{"formula": "Rb4CaPu3O8", "sg": "R-3m", "xc": "r²SCAN", "D(EF) with spin-orbit interaction [per eV per atom]": 0.52}
{"formula": "Au3Sb2", "sg": "Ibam", "xc": "r²SCAN", "D(EF) with spin-orbit interaction [per eV per atom]": 0.42}
{"formula": "titanium iridium boride (Ti2Ir6B)", "sg": "P4/mmm", "xc": "r²SCAN", "D(EF) with spin-orbit interaction [per eV per atom]": 0.34, "cohesive energy with SOC [eV/atom]": 6.62}
{"formula": "NbAu2", "sg": "I4/mmm", "xc": "r²SCAN", "D(EF) with spin-orbit interaction [per eV per atom]": 0.59}
{"formula": "intermetallic TaCo3Ga2", "sg": "P-3m1", "xc": "r²SCAN", "D(EF) with spin-orbit interaction [per eV per atom]": 0.21}
{"formula": "intermetallic CaPtGa3", "sg": "I4mm", "xc": "r²SCAN", "D(EF) with spin-orbit interaction [per eV per atom]": 0.37}
{"formula": "intermetallic Hf2MnPd", "sg": "P4/mmm", "xc": "r²SCAN", "D(EF) with spin-orbit interaction [per eV per atom]": 0.57}
{"formula": "Y2Cu3AuAl4", "sg": "P-4m2", "xc": "r²SCAN", "D(EF) with spin-orbit interaction [per eV per atom]": 0.43}
{"formula": "Mn2Ir", "sg": "Pnma", "xc": "r²SCAN", "D(EF) with spin-orbit interaction [per eV per atom]": 0.67, "cohesive energy with SOC [eV/atom]": 4.64}
{"formula": "intermetallic LaY2Pt4", "sg": "Immm", "xc": "r²SCAN", "D(EF) with spin-orbit interaction [per eV per atom]": 0.61, "cohesive energy with SOC [eV/atom]": 5.88}
{"formula": "intermetallic WNi9In2", "sg": "P4/mmm", "xc": "r²SCAN", "D(EF) with spin-orbit interaction [per eV per atom]": 0.25}
{"formula": "intermetallic FePd6Bi", "sg": "P4/mmm", "xc": "r²SCAN", "D(EF) with spin-orbit interaction [per eV per atom]": 0.43}
{"formula": "Ba3Pt2Sb3", "sg": "Cmcm", "xc": "r²SCAN+rVV10", "D(EF) with spin-orbit interaction [per eV per atom]": 0.25}
{"formula": "calcium hafnium arsenide (CaHfAs2)", "sg": "R-3m", "xc": "r²SCAN", "D(EF) with spin-orbit interaction [per eV per atom]": 0.11}
{"formula": "BaEuCu2Sb2", "sg": "P-3m1", "xc": "r²SCAN+rVV10", "D(EF) with spin-orbit interaction [per eV per atom]": 0.32}
{"formula": "potassium bismuth plutonium sulfide (K3BiPu3S8)", "sg": "R-3m", "xc": "r²SCAN+rVV10", "D(EF) with spin-orbit interaction [per eV per atom]": 0.73}
{"formula": "intermetallic CaHf4Rh5", "sg": "P4/mmm", "xc": "r²SCAN", "D(EF) with spin-orbit interaction [per eV per atom]": 0.62, "cohesive energy with SOC [eV/atom]": 6.11}
{"formula": "HfCoCuGa", "sg": "F-43m", "xc": "r²SCAN", "D(EF) with spin-orbit interaction [per eV per atom]": 0.29}
{"formula": "sodium plutonium oxide (NaPu4O12)", "sg": "C2/m", "xc": "r²SCAN", "D(EF) with spin-orbit interaction [per eV per atom]": 0.12}
{"formula": "intermetallic SmAuBi2", "sg": "P4/nmm", "xc": "r²SCAN+rVV10", "D(EF) with spin-orbit interaction [per eV per atom]": 0.33}
{"formula": "intermetallic Ca5Zn2Sn", "sg": "I4/mcm", "xc": "r²SCAN", "D(EF) with spin-orbit interaction [per eV per atom]": 0.71}
{"formula": "PaSc2Fe2", "sg": "Immm", "xc": "r²SCAN", "D(EF) with spin-orbit interaction [per eV per atom]": 0.56}
{"formula": "lanthanum rhodium iridium arsenide (La2RhIr3As4)", "sg": "P-4m2", "xc": "r²SCAN", "D(EF) with spin-orbit interaction [per eV per atom]": 0.55}
{"formula": "calcium manganese platinum germanide (Ca2MnPt4Ge3)", "sg": "P-4m2", "xc": "r²SCAN", "D(EF) with spin-orbit interaction [per eV per atom]": 0.52}
{"formula": "intermetallic Ta6WMo5", "sg": "Immm", "xc": "r²SCAN", "D(EF) with spin-orbit interaction [per eV per atom]": 0.64}
{"formula": "calcium yttrium antimonide (CaY5Sb6)", "sg": "C2/m", "xc": "r²SCAN+rVV10", "D(EF) with spin-orbit interaction [per eV per atom]": 0.22}
{"formula": "magnesium gold antimonide (Mg2Au2Sb)", "sg": "P4/mbm", "xc": "r²SCAN", "D(EF) with spin-orbit interaction [per eV per atom]": 0.31}
{"formula": "lithium strontium osmium oxide (LiSr2OsO6)", "sg": "Fm-3m", "xc": "r²SCAN", "D(EF) with spin-orbit interaction [per eV per atom]": 0.33}
{"formula": "intermetallic La3Cu2Sn7", "sg": "Cmmm", "xc": "r²SCAN", "D(EF) with spin-orbit interaction [per eV per atom]": 0.41}
{"formula": "intermetallic Pu5Pb3", "sg": "I4/mcm", "xc": "r²SCAN", "D(EF) with spin-orbit interaction [per eV per atom]": 1.48}
{"formula": "scandium tin antimonide (Sc6Sn2Sb)", "sg": "P-62m", "xc": "r²SCAN", "D(EF) with spin-orbit interaction [per eV per atom]": 0.77}
{"formula": "intermetallic CaPd4AuSn2", "sg": "R-3m", "xc": "r²SCAN", "D(EF) with spin-orbit interaction [per eV per atom]": 0.36}